Simulation summary

With DFT-r2SCAN, we obtain for monoclinic LaTaP2O12S (space group Cc, no. 9) a unit cell volume (68 atoms) of 1072 Å³.
Calculations on monoclinic Bi3SbSeTe5 (space group Cm, no. 8) with rVV10 yield a unit-cell volume (Z = 2) of 693.8 Å³.
With DFT (LDA), we obtain for rhombohedral SnSr2I6 (space group R-3m, no. 166) a unit cell volume (hexagonal axes, 27 atoms) of 1094 Å³.
Calculations on hexagonal In3Ti3Zr (space group P63/m, no. 176) with DFT-r2SCAN yield a volume of the conventional unit cell of 279.9 Å³ and a number of formula units Z of 2.
With DFT-r2SCAN, we obtain for Ru12Al2Ga (space group I4/m) a unit cell volume (30 atoms) of 410.8 Å³.
Calculations on tetragonal Ru2Fe2ZrHfSi2 (space group P-4m2, no. 115) with DFT-r2SCAN yield a cell volume V (8 atoms) of 110.0 Å³.
With DFT-HSE06, we obtain for cubic Cd3Mg5C4 (space group P-43m, no. 215) a unit-cell volume (12 atoms) of 171.3 Å³.
Calculations on monoclinic ScB2N3 (space group C2/m, no. 12) with PET-OMat-S (machine-learned potential) yield a volume of the conventional unit cell (24 atoms) of 218.8 Å³ and a volume per atom of 9.117 Å³.
With MACE-MPA-0 (machine-learned potential), we obtain for orthorhombic HfSc2N3 (space group Immm, no. 71) a unit cell volume (12 atoms) of 137.3 Å³.
Calculations on hexagonal GeSe (space group P63mc, no. 186) with rev-vdW-DF2 yield a volume of the conventional unit cell (4 atoms) of 114.2 Å³ and a volume per atom of 28.55 Å³.
Calculations on tetragonal Al3Ta (space group P4/mmm, no. 123) with DFT-r2SCAN yield a unit cell volume (4 atoms) of 65.70 Å³.
With DFT-PBEsol, we obtain for rhombohedral SnInAu (space group R3m, no. 160) a unit-cell volume (hexagonal axes, Z = 3) of 210.9 Å³ and a volume per atom of 23.44 Å³.
With SevenNet-l3i5 (machine-learned potential), we obtain for hexagonal TiMgN2 (space group P63/mmc, no. 194) a unit-cell volume of 80.88 Å³, a number of atoms in the cell of 8 and a volume per atom of 10.11 Å³.
Calculations on orthorhombic MgSr2Sb2 (space group Cmc21, no. 36) with DFT-HSE06 yield a unit-cell volume of 684.0 Å³ and a number of formula units Z of 4.
With AM05, we obtain for orthorhombic CuIrLaCa (space group Amm2, no. 38) a cell volume (Z = 2) of 182.5 Å³.
With r²SCAN+rVV10, we obtain for orthorhombic PbO (space group Aem2, no. 39) a volume of the unit cell of 149.6 Å³, a number of atoms in the cell of 8 and a volume per atom of 18.70 Å³.
Calculations on monoclinic Hg3Cd3Se2Te4 (space group Cm, no. 8) with DFT-r2SCAN yield a unit cell volume of 796.2 Å³ and a number of formula units Z of 2.
Calculations on tetragonal PtPd5 (space group P4/mmm, no. 123) with DFT-HSE06 yield a unit cell volume (6 atoms) of 89.52 Å³.
With DFT-PBE, we obtain for cubic YbTe (space group Fm-3m, no. 225) (remark: doubtful) a cell volume (Z = 4) of 255.9 Å³ and a volume per atom of 31.99 Å³.
Calculations on tetragonal Ge2ZrSnO6 (space group P4/mmm, no. 123) with DFT-r2SCAN yield a unit cell volume of 134.3 Å³ and a number of formula units Z of 1.
With MACE-MPA-0 (machine-learned potential), we obtain for GaNbO4 (space group P2/c) a unit cell volume of 133.4 Å³ and a number of atoms in the cell of 12.
With DFT-r2SCAN, we obtain for hexagonal ZnNi4Y (space group P-6m2, no. 187) a cell volume (Z = 1) of 82.32 Å³ and a volume per atom of 13.72 Å³.
Calculations on orthorhombic RhVTa2 (space group Ama2, no. 40) with DFT-r2SCAN yield a cell volume (Z = 4) of 253.3 Å³.
With r²SCAN+U, we obtain for spinel Co2CdO4 a unit cell volume of 583.0 Å³ and a number of atoms in the cell of 56.